DFT results

Calculations on MoBO3 (space group #182) with r2SCAN yield a cell volume V of 101.6 Å³ and a number of atoms in the cell of 10.

With r2SCAN, we obtain for Nb6C5S (space group P-31m) a cell volume V of 143.6 Å³, a number of atoms in the cell of 12 and a volume per atom of 11.97 Å³.

With PET-OMat-S (machine-learned potential), we obtain for anatase TiO2 a cell volume V of 140.7 Å³, a number of formula units Z of 4 and a volume per atom of 11.72 Å³.

Calculations on CsKNaP (cesium potassium sodium phosphide) (space group #164) with LDA yield a cell volume V (8 atoms) of 250.0 Å³.

Calculations on CaCu2O3 (calcium copper oxide) (space group #59) with r2SCAN yield a cell volume V of 146.0 Å³ and a number of formula units Z of 2.

Calculations on TiGaSi (titanium gallium silicide) (space group #63) with optPBE-vdW yield a cell volume V of 185.4 Å³ and a number of formula units Z of 4.

Calculations on ordered InSe0.75S0.25 (space group #6) with r2SCAN+D4 yield a cell volume V (8 atoms) of 232.4 Å³ and a volume per atom of 29.05 Å³.

With r2SCAN, we obtain for CsRhHgAs (cesium rhodium mercury arsenide) (space group #129) a cell volume V of 234.2 Å³ and a number of formula units Z of 2.

Calculations on TaNb7O12 (space group R3) with SevenNet-l3i5+D3(BJ) (machine-learned potential) yield a cell volume V (hexagonal axes) of 830.3 Å³ and a number of formula units Z of 3.

Calculations on Sr4MgZnSbAs3 (space group #8) with PBEsol yield a cell volume V of 570.6 Å³ and a number of formula units Z of 2.

With optPBE-vdW, we obtain for intermetallic Fe2AgAl3 (space group #123) a cell volume V of 81.06 Å³ and a number of formula units Z of 1.

With PBEsol, we obtain for LaIrGaN (space group P4/nmm) a cell volume V (8 atoms) of 136.4 Å³.

With r2SCAN, we obtain for GaAl4Sb5 (gallium aluminum antimonide) (space group #8) a cell volume V of 587.0 Å³, a number of formula units Z of 2 and a volume per atom of 29.35 Å³.

Calculations on Ba2GeVS6 (space group P-3m1) with PET-OMat-S (machine-learned potential) yield a cell volume V of 234.5 Å³ and a number of formula units Z of 1.

Calculations on CuNbBr3Cl3 (space group R3) with r2SCAN+D4 yield a cell volume V (hexagonal axes, Z = 3) of 664.6 Å³.

Calculations on FeNiP (space group P-62m) with r2SCAN yield a cell volume V of 101.8 Å³ and a number of atoms in the cell of 9.